Calculated properties

Q: What does r2SCAN+rVV10 give for intermetallic Sr2FeIr (R3m, #160)?
A: The states at the Fermi level is 0.56 per eV per atom.

Task: estimate the r2SCAN+rVV10 result for La6GeS4 (Cmcm, #63).
Answer: formation energy -1.97 eV per atom

Q: What does HSE06 give for a (110) slab of intermetallic Fe2CoPd3 (P4/mmm, #123) (5.6 Å thin film) (remark: doubtful: the cells may be in different spin or electronic states, so their differences needn't come from the stated change)?
A: The net magnetic moment is 1.62 μB per atom.

Task: estimate the r2SCAN with HSE06 band edges result for a copper dopant on a titanium site in rhombohedral BaTiO3 (remark: further charges may be stable).
Answer: unpaired electrons (charge -1) 2, unpaired electrons (charge -2) 1 and unpaired electrons (charge -3) 0.00

Task: estimate the r2SCAN+rVV10 result for Ba2AuS3 (barium gold sulfide) (Immm, #71).
Answer: states at the Fermi level 0.073 per eV per atom

Task: estimate the HSE06 result for a native oxygen interstitial adjacent to a hafnium dopant on an yttrium site in bixbyite Y2O3.
Answer: metastable transition level above valence band (+1/0) 2.31 eV, metastable transition level below conduction band (+1/0) 3.35 eV, metastable transition level above valence band (0/-1) 1.38 eV and metastable transition level below conduction band (0/-1) 4.28 eV

Q: What does HSE06 give for LaFe2CoC (lanthanum iron cobalt carbide) (P4/mmm, #123) (remark: doubtful: the cell isn't fully relaxed)?
A: The density of states within about 0.2 eV of the Fermi level is 0.211 states/eV per atom, the spin polarisation near the Fermi level is -60.15 %, the elastic constant C11 is 159.7 GPa, the elastic constant C12 is 147.9 GPa, the elastic constant C13 is 74.52 GPa and the elastic constant C33 is 129.7 GPa.

Task: estimate the r2SCAN result for Eu2AgSi3 (europium silver silicide) (Fddd, #70).
Answer: field gradient Vzz (Ag) 14.2 ×10²¹ V/m² and field gradient's asymmetry (Ag) 0.04

Q: What does r2SCAN give for BaCaLaSbO6 (P-1, #2)?
A: The highest polar longitudinal frequency is 715 cm-1.

Q: What does r2SCAN give for a dilute carbon dopant on a germanium site in ScGe2 (scandium germanide) (Cmcm, #63)?
A: The heat of solution at saturation is 2.41 eV and the change of volume is -14.2 Å³ per solute atom.

Task: estimate the r2SCAN result for a (111) slab of γ′-TaCo3 (top layer TaCo3, then TaCo3).
Answer: tensile surface stress averaged over directions 2.3 N/m

Q: What does r2SCAN+U+rVV10 give for Cu3NiBr8 (copper nickel bromide) (C2/m, #12)?
A: The nearest neighbours (Cu–Br) is 2.42 Å and the nearest neighbours (Ni–Br) is 2.49 Å.

Task: estimate the r2SCAN+rVV10 result for Ta3Te2 (tantalum telluride) (I4/mmm, #139).
Answer: bulk modulus 69 GPa

Q: What does r2SCAN give for intermetallic Ta2PtSn3 (I4/mmm, #139)?
A: The calculated band gap is 0.00 eV.

Q: What does r2SCAN give for intermetallic PtAgAu6 (P4/mmm, #123)?
A: The formation energy is -0.02 eV per atom.

Task: estimate the r2SCAN result for Li2CaLaF8 (I-4).
Answer: formation energy -3.52 eV per atom

Q: What does r2SCAN shifted to the HSE06 gap give for Ba2UO5 (barium uranium oxide) (C2/c, #15)?
A: The refractive index at 589 nm (along c) is 1.93, the refractive index at 589 nm (along b) is 1.98 and the refractive index at 589 nm (perpendicular to the bc plane) is 2.01.

Q: What does PET-OMat-S (machine-learned potential) give for La2AgAuIn2Ga4 (C2, #5)?
A: The volume is 22.7 Å³ per atom.

Task: estimate the PBEsol result for VAu (P21/m).
Answer: bulk modulus 185 GPa

Q: What does r2SCAN+rVV10 give for LaAtBr2 (P21/m, #11)?
A: The distance to the next valence band is 0.13 eV.

Q: What does r2SCAN+U+rVV10 give for Cs3VCl6 (P21/c)?
A: The other spins edge below the valence band top is 0.93 eV and the other spins edge above the conduction band bottom is 1.18 eV.

Q: What does r2SCAN+U give for RbCuPdF5 (rubidium copper palladium fluoride) (Imma, #74)?
A: The field gradient Vzz (Rb) is 5.18 ×10²¹ V/m², the field gradient's asymmetry (Rb) is 0.57, the quadrupole coupling size (Rb) is 16.7 MHz, the highest NQR line (Rb) is 8.80 MHz, the field gradient Vzz (Cu) is 29.8 ×10²¹ V/m² and the field gradient's asymmetry (Cu) is 0.05.

Q: What does r2SCAN give for intermetallic Ag3Au4Zn4 (P-1, #2)?
A: The resistivity times mean free path along worst axis is 14.1 ×10⁻¹⁶ Ω m².

Task: estimate the PBEsol result for intermetallic Ag5Cu3 (P4/mmm, #123).
Answer: lowest optical phonon at the zone centre (negative if imaginary) 52.72 cm⁻¹

Q: What does r2SCAN give for Be4SiC3N8 (C2)?
A: The mean electronic relative permittivity is 3.639 and the long-wavelength refractive index (mean over directions) is 1.908.

Q: What does r2SCAN give for Tl3(HSeO4)(SeO4) (Cm, #8)?
A: The electrons per atom (filled shells, Se 4p) is 1.5, the band centre from the valence band top (filled shells, Se 4p) is -5.50 eV, the electrons per atom (filled shells, O 2p) is 4.8 and the band centre from the valence band top (filled shells, O 2p) is -2.54 eV.

Q: What does r2SCAN give for KBeF3 (potassium beryllium fluoride) (P212121, #19)?
A: The mean phonon frequency (K) is 123 cm-1, the mean phonon frequency (Be) is 720 cm-1 and the mean phonon frequency (F) is 296 cm-1.

Task: estimate the r2SCAN result for intermetallic Y3Rh2Pt (P4/mmm, #123).
Answer: interband ε2 (3 eV) 8.1 and interband ε2 (5 eV) 9.2

Q: What does PBEsol give for NaSnAlF6 (P1)?
A: The volume is 14.4 Å³ per atom.

Q: What does r2SCAN give for Sr2Pd4GaGe3 (strontium palladium gallium germanide) (P-4m2, #115) (remark: metallic, and in good metals electrons carry most of the heat)?
A: The bulk over shear modulus is 3.06, the longitudinal sound speed is 4.20 km/s, the transverse sound speed is 2.01 km/s, the mean sound speed is 2.26 km/s, the Debye temperature is 248 K and the minimum lattice thermal conductivity is 0.63 W/(m K).

Task: estimate the LDA result for MgLa2GeO6 (R-3, #148) (+3% strain along [11-20], no Poisson relaxation).
Answer: energy relative to the unstrained cell 9.101 meV/atom and uniaxial stress, positive in tension 8.370 GPa

Task: estimate the HSE06 result for TaAsO5 (P4/nmm, #129) (-2.4% [110] uniaxial strain).
Answer: volume 12.7 Å³ per atom